DFT results

SnHfO₄ (space group P2₁/m) | PET-OMat-S (machine-learned potential) | cell volume V (12 atoms) 143.6 Å³ | volume per atom 11.97 Å³
MgSi (space group Pnma) | r2SCAN | cell volume V 150.3 Å³ | number of atoms in the cell 8 | volume per atom 18.79 Å³
PbCl2-type barium bromide | optB88-vdW | cell volume V (12 atoms) 407.2 Å³
SnMg₂Se₄ (space group Cmc2₁) | r2SCAN | cell volume V (28 atoms) 666.9 Å³ | volume per atom 23.82 Å³
Rb2ScO6Cl (space group Fm-3m) | PBEsol | cell volume V 468.3 Å³ | number of atoms in the cell 40
PbCa₂Br₆ (space group C2/m) | rVV10 | cell volume V 603.4 Å³ | number of atoms in the cell 18
Tl2RuW3O12 (space group C2/m) | r2SCAN | cell volume V 539.6 Å³ | number of atoms in the cell 36
LiBa2Sr2CeCd4As7 (space group R3m) | r2SCAN | cell volume V (hexagonal axes, Z = 3) 1389 Å³ | volume per atom 27.23 Å³
Pt2Ag3 (space group P63/mmc) | r2SCAN+rVV10 | cell volume V (10 atoms) 159.7 Å³ | volume per atom 15.97 Å³
FePdPt2Ni4 (space group P-4m2) | PBEsol | cell volume V 197.2 Å³ | number of atoms in the cell 16
Sn₂MoHfS₈ (space group C2/m) | vdW-DF3-opt2 | cell volume V (Z = 2) 540.3 Å³ | volume per atom 22.51 Å³
cadmium metasilicate (space group P2₁/c) | PET-OMat-S+D3(BJ) (machine-learned potential) | cell volume V 778.3 Å³ | number of atoms in the cell 60
FeCo (space group P2₁/m) | PBE | cell volume V (Z = 2) 45.86 Å³ | volume per atom 11.46 Å³
CsTaO₅H₄ (space group Imm2) | r2SCAN | cell volume V (Z = 2) 251.0 Å³ | volume per atom 11.41 Å³
C₁₀H₈N₂S₂ (space group P2₁/c) | HSE06+D3 | cell volume V (Z = 2) 482.0 Å³ | volume per atom 10.96 Å³
Zn₄CuBa₄Cs₂Ge₄Si₂₅ (space group P1) | r2SCAN | cell volume V 866.4 Å³ | number of atoms in the cell 40 | volume per atom 21.66 Å³
Cs2Ca2H2Cl3F (space group Cmme) | r2SCAN | cell volume V 1028 Å³ | number of formula units Z 4
Ga₁₅AuY₁₆O₄₈ (space group P1̄) | r2SCANh | cell volume V 883.2 Å³ | number of atoms in the cell 80
cubic strontium stannate | revPBE | cell volume V 72.19 Å³ | number of formula units Z 1 | volume per atom 14.44 Å³
SbO (space group Pm3̄m) | PET-OMat-S (machine-learned potential) | cell volume V (Z = 3) 101.7 Å³ | volume per atom 16.95 Å³
KScC₂O₆ (space group I4̄2d) | r2SCAN | cell volume V (Z = 4) 551.6 Å³
Bi₂GaBaRb (space group C2/m) | r2SCAN | cell volume V 801.0 Å³ | number of atoms in the cell 20
AlHf₄C₂Te (space group P6̄m2) | r2SCAN | cell volume V 135.9 Å³ | number of atoms in the cell 8
In₃PdNi₂ (space group Cmmm) | PET-OMat-S (machine-learned potential) | cell volume V (Z = 2) 224.7 Å³
ScZr2Si3 (space group Cmcm) | PBE | cell volume V (24 atoms) 427.7 Å³ | volume per atom 17.82 Å³
GaSb₃S₃Te₃ (space group Pm) | rev-vdW-DF2 | cell volume V 275.2 Å³ | number of atoms in the cell 10
Fe₄VNb₃Sb₄ (space group P4̄3m) | PET-OMat-S (machine-learned potential) | cell volume V (Z = 1) 208.2 Å³
AlAuPt₂ (space group P4/mmm) | HSE12 | cell volume V 60.74 Å³ | number of atoms in the cell 4
Ga₂NP (space group P3m1) | rev-vdW-DF2 | cell volume V 63.49 Å³ | number of formula units Z 1
Ag₂Li₂KNBr₂ (space group R3̄m) | r2SCAN | cell volume V (hexagonal axes, 24 atoms) 484.9 Å³
Cr4RhIr7 (space group P-1) | r2SCAN | cell volume V 165.1 Å³ | number of formula units Z 1 | volume per atom 13.76 Å³
Cd6ZnSe7 (space group R3m) | PET-OMat-S (machine-learned potential) | cell volume V (hexagonal axes) 1218 Å³ | number of atoms in the cell 42 | volume per atom 28.99 Å³